Simulation summary

When cubic perovskite SrSiO3 is calculated with MACE-MPA-0 (machine-learned potential), the cell volume V (Z = 1) is 50.34 Å³.

We ran MACE-MPA-0 (machine-learned potential) on trigonal Ge2Si in No. 156 and found that its cell volume V (12 atoms) is 269.6 Å³.

We ran PET-MAD-S 1.6 (machine-learned potential) on tetragonal Al2CuIr in No. 123 and found that its cell volume V is 52.94 Å³ and its number of formula units Z is 1.

We ran DFT-r2SCAN on cubic Bi4Y2Mg3 in No. 215 and found that its cell volume V is 334.5 Å³ and its number of formula units Z is 1.

When trigonal InCuCo2Hf3Sb2 in No. 156 is calculated with DFT-r2SCAN, the cell volume V (18 atoms) is 336.1 Å³.

We ran DFT-PBEsol on LiVP3O10H in C2 and found that its cell volume V is 470.8 Å³, its number of formula units Z is 2 and its volume per atom is 14.71 Å³.

When trigonal AgK2Cl3 in No. 164 is calculated with DFT (LDA), the cell volume V (6 atoms) is 146.1 Å³.

We ran HSE06+D3 on CaMg2 in P63/mmc and found that its cell volume V (12 atoms) is 321.1 Å³.

We ran DFT-PBEsol on InPN2 in P3m1 and found that its cell volume V (Z = 1) is 57.47 Å³ and its volume per atom is 14.37 Å³.

We ran DFT-r2SCAN on tetragonal WC in No. 129 and found that its cell volume V (Z = 2) is 41.94 Å³.

We ran DFT (LDA) on Mg5ZnO6 in P-6m2 and found that its cell volume V (Z = 1) is 131.0 Å³ and its volume per atom is 10.92 Å³.

When infinite-layer CuCaO2 is calculated with SevenNet-0 (machine-learned potential), the cell volume V (4 atoms) is 48.02 Å³ and the volume per atom is 12.01 Å³.

We ran DFT-r2SCAN on FeAuGa2 in Pmma (remark: doubtful) and found that its cell volume V is 124.1 Å³ and its number of formula units Z is 2.

We ran PET-OMat-S (machine-learned potential) on monoclinic Ir4Fe in No. 12 and found that its cell volume V is 138.1 Å³ and its number of atoms in the cell is 10.

When KVO2F in Pmm2 is calculated with DFT-r2SCAN, the cell volume V (Z = 1) is 70.80 Å³ and the volume per atom is 14.16 Å³.

When orthorhombic SnNiCu2 in No. 59 is calculated with DFT-PBE, the cell volume V (Z = 2) is 114.8 Å³.

When Li5Fe3O8 in C2 is calculated with r2SCAN+U, the cell volume V is 278.4 Å³ and the number of atoms in the cell is 32.

We ran DFT-HSE06 on tetragonal AgCuMgCa3 in No. 139 and found that its cell volume V is 656.1 Å³ and its number of formula units Z is 4.

We ran DFT-PBEsol on B1 InN and found that its cell volume V is 100.8 Å³ and its number of formula units Z is 4.

We ran SCAN on InP and found that its cell volume V (Z = 4) is 204.0 Å³.

When tetragonal Hf2CaSrN4 in No. 99 is calculated with r2SCAN0, the cell volume V is 128.7 Å³ and the number of formula units Z is 1.

We ran DFT-PBEsol on monoclinic ScSbS2 in No. 15 and found that its cell volume V (16 atoms) is 367.4 Å³ and its volume per atom is 22.96 Å³.

We ran DFT-r2SCAN on rhombohedral Co3VZr2 in No. 166 and found that its cell volume V (hexagonal axes) is 256.7 Å³, its number of atoms in the cell is 18 and its volume per atom is 14.26 Å³.

When Ba2TiSnO6 in P4/mmm is calculated with DFT-PBEsol, the cell volume V is 133.2 Å³ and the number of formula units Z is 1.

We ran MACE-MPA-0 (machine-learned potential) on Mg5HgO6 in P4/mmm and found that its cell volume V is 130.4 Å³, its number of formula units Z is 1 and its volume per atom is 10.87 Å³.

We ran DFT-PBEsol on orthorhombic Ga3AlNb4Zr4 in No. 38 and found that its cell volume V is 444.9 Å³, its number of atoms in the cell is 24 and its volume per atom is 18.54 Å³.

We ran DFT-HSE06 on Co4Pd3Ni3 in P3m1 and found that its cell volume V is 130.1 Å³ and its number of atoms in the cell is 10.

We ran DFT-r2SCAN on La2VN3 in C2/c and found that its cell volume V is 730.6 Å³ and its number of atoms in the cell is 48.

When orthorhombic Zr2O in No. 58 is calculated with PET-OMat-S (machine-learned potential), the cell volume V is 96.15 Å³ and the number of atoms in the cell is 6.

When Ta5Si3C Nowotny phase is calculated with DFT-PBE, the cell volume V (18 atoms) is 264.2 Å³.

We ran r2SCAN+rVV10 on Si2Te3 in P-31m and found that its cell volume V (10 atoms) is 282.9 Å³.

We ran r2SCAN+D3(BJ) on gamma-InSe and found that its cell volume V (hexagonal axes) is 354.8 Å³ and its number of atoms in the cell is 12.